First-principles data

Task: estimate the r2SCAN+rVV10 result for monoclinic Ce4C2IBr4 in #12.
Answer: DOS at the Fermi level 0.15 per eV per atom

Task: estimate the r²SCAN result for tetragonal YCuBC in #129.
Answer: DOS at the Fermi level 0.23 per eV per atom